Simulation summary

Pd3Pt2Au4 intermetallic [C2/m, No. 12] by r²SCAN -> Pd 4d PDOS at EF (states/eV/Pd atom) 0.97, Pt 5d PDOS at EF (states/eV/Pt atom) 1.08, Au 5d PDOS at EF (states/eV/Au atom) 0.16
strontium gold tin germanide (SrAu2SnGe) [P4/nmm, No. 129] by r²SCAN -> Sr 4d PDOS at EF (states/eV/Sr atom) 0.30, Au 5d PDOS at EF (states/eV/Au atom) 0.11, Sn 5s PDOS at EF (states/eV/Sn atom) 0.095, Sn 5p PDOS at EF (states/eV/Sn atom) 0.37, Ge 4s PDOS at EF (states/eV/Ge atom) 0.043, Ge 4p PDOS at EF (states/eV/Ge atom) 0.51
yttrium palladium bismuthide (YPdBi) [P6_3mc, No. 186] by r²SCAN -> Y 4d PDOS at EF (states/eV/Y atom) 0.14, Pd 4d PDOS at EF (states/eV/Pd atom) 0.029, Bi 6s PDOS at EF (states/eV/Bi atom) 0.005, Bi 6p PDOS at EF (states/eV/Bi atom) 0.040
Y8GaP3Se4 [R-3m] by r²SCAN -> Y 4d PDOS at EF (states/eV/Y atom) 0.41, Ga 4s PDOS at EF (states/eV/Ga atom) 0.002, Ga 4p PDOS at EF (states/eV/Ga atom) 0.35, P 3p PDOS at EF (states/eV/P atom) 0.058, Se 4p PDOS at EF (states/eV/Se atom) 0.067
Sc3CoGe2 [Pnma] by r²SCAN -> Sc 3d PDOS at EF (states/eV/Sc atom) 0.49, Co 3d PDOS at EF (states/eV/Co atom) 0.54, Ge 4s PDOS at EF (states/eV/Ge atom) 0.006, Ge 4p PDOS at EF (states/eV/Ge atom) 0.17
Sm5Ga3 intermetallic [I4/mcm, No. 140] by r²SCAN -> Sm 5d PDOS at EF (states/eV/Sm atom) 1.02, Ga 4s PDOS at EF (states/eV/Ga atom) 0.025, Ga 4p PDOS at EF (states/eV/Ga atom) 0.37
ScPdAu4 intermetallic [C2/m, No. 12] by r²SCAN -> Sc 3d PDOS at EF (states/eV/Sc atom) 0.88, Pd 4d PDOS at EF (states/eV/Pd atom) 0.28, Au 5d PDOS at EF (states/eV/Au atom) 0.076
iron rhodium nitride (Fe7RhN2) [Fm-3m, No. 225] by r²SCAN -> Fe 3d PDOS at EF (states/eV/Fe atom) 0.65, Rh 4d PDOS at EF (states/eV/Rh atom) 0.61, N 2p PDOS at EF (states/eV/N atom) 0.11
trisodium nitride (Na3N) [Pm-3m, No. 221] by r²SCAN+rVV10 -> N 2p PDOS at EF (states/eV/N atom) 0.41
lanthanum rhenium bromide (La7ReBr12) [R-3, No. 148] by r²SCAN+rVV10 -> La 5d PDOS at EF (states/eV/La atom) 0.40, La 4f PDOS at EF (states/eV/La atom) 0.048, Re 5d PDOS at EF (states/eV/Re atom) 0.020, Br 4p PDOS at EF (states/eV/Br atom) 0.015
Th6RuSn2 intermetallic [P-62m, No. 189] by r²SCAN -> Th 6d PDOS at EF (states/eV/Th atom) 0.77, Th 5f PDOS at EF (states/eV/Th atom) 0.25, Ru 4d PDOS at EF (states/eV/Ru atom) 0.33, Sn 5s PDOS at EF (states/eV/Sn atom) 0.023, Sn 5p PDOS at EF (states/eV/Sn atom) 0.33
Zr4AuZn [P4/mmm] by r²SCAN -> Zr 4d PDOS at EF (states/eV/Zr atom) 0.82, Au 5d PDOS at EF (states/eV/Au atom) 0.067, Zn 3d PDOS at EF (states/eV/Zn atom) 0.016
CaEu2SbO6 [P2_1/c, No. 14] by r²SCAN -> Ca 3d PDOS at EF (states/eV/Ca atom) 0.010, Eu 5d PDOS at EF (states/eV/Eu atom) 0.016, Eu 4f PDOS at EF (states/eV/Eu atom) 5.00, Sb 5s PDOS at EF (states/eV/Sb atom) 0.002, Sb 5p PDOS at EF (states/eV/Sb atom) 0.004, O 2p PDOS at EF (states/eV/O atom) 0.051
Ti2MnAu [P4/mmm] by r²SCAN -> Ti 3d PDOS at EF (states/eV/Ti atom) 0.76, Mn 3d PDOS at EF (states/eV/Mn atom) 0.28, Au 5d PDOS at EF (states/eV/Au atom) 0.12
AgZnGa intermetallic [I4mm, No. 107] by r²SCAN -> Ag 4d PDOS at EF (states/eV/Ag atom) 0.046, Zn 3d PDOS at EF (states/eV/Zn atom) 0.006, Ga 4s PDOS at EF (states/eV/Ga atom) 0.075, Ga 4p PDOS at EF (states/eV/Ga atom) 0.34
ordered AgIn0.5Ga1.5 [R-3m, No. 166] by r²SCAN -> Ag 4d PDOS at EF (states/eV/Ag atom) 0.059, In 5s PDOS at EF (states/eV/In atom) 0.11, In 5p PDOS at EF (states/eV/In atom) 0.23, Ga 4s PDOS at EF (states/eV/Ga atom) 0.13, Ga 4p PDOS at EF (states/eV/Ga atom) 0.28
calcium palladium gallium silicide (Ca2Pd4GaSi3) [P-4m2, No. 115] by r²SCAN -> Ca 3d PDOS at EF (states/eV/Ca atom) 0.42, Pd 4d PDOS at EF (states/eV/Pd atom) 0.26, Ga 4s PDOS at EF (states/eV/Ga atom) 0.049, Ga 4p PDOS at EF (states/eV/Ga atom) 0.49, Si 3p PDOS at EF (states/eV/Si atom) 0.54
rock-salt scandium(II) oxide by r²SCAN -> Sc 3d PDOS at EF (states/eV/Sc atom) 0.81, O 2p PDOS at EF (states/eV/O atom) 0.070
TiIrGa5 intermetallic [P4/mmm, No. 123] by r²SCAN -> Ti 3d PDOS at EF (states/eV/Ti atom) 1.18, Ir 5d PDOS at EF (states/eV/Ir atom) 0.30, Ga 4s PDOS at EF (states/eV/Ga atom) 0.060, Ga 4p PDOS at EF (states/eV/Ga atom) 0.17
Rh6B2P [C2/m, No. 12] by r²SCAN -> Rh 4d PDOS at EF (states/eV/Rh atom) 0.48, B 2p PDOS at EF (states/eV/B atom) 0.063, P 3p PDOS at EF (states/eV/P atom) 0.078
Zr4In2CP [P-3m1, No. 164] by r²SCAN -> Zr 4d PDOS at EF (states/eV/Zr atom) 0.69, In 5s PDOS at EF (states/eV/In atom) 0.025, In 5p PDOS at EF (states/eV/In atom) 0.21, C 2p PDOS at EF (states/eV/C atom) 0.044, P 3p PDOS at EF (states/eV/P atom) 0.037
Sr2Rh2Ir intermetallic [Immm, No. 71] by r²SCAN -> Sr 4d PDOS at EF (states/eV/Sr atom) 0.18, Rh 4d PDOS at EF (states/eV/Rh atom) 0.62, Ir 5d PDOS at EF (states/eV/Ir atom) 0.74
RhPtGa2 intermetallic [P4/mmm, No. 123] by r²SCAN -> Rh 4d PDOS at EF (states/eV/Rh atom) 0.40, Pt 5d PDOS at EF (states/eV/Pt atom) 0.19, Ga 4s PDOS at EF (states/eV/Ga atom) 0.12, Ga 4p PDOS at EF (states/eV/Ga atom) 0.15
Y3Co8Sn4 [P63mc] by r²SCAN -> Y 4d PDOS at EF (states/eV/Y atom) 0.40, Co 3d PDOS at EF (states/eV/Co atom) 0.67, Sn 5s PDOS at EF (states/eV/Sn atom) 0.017, Sn 5p PDOS at EF (states/eV/Sn atom) 0.28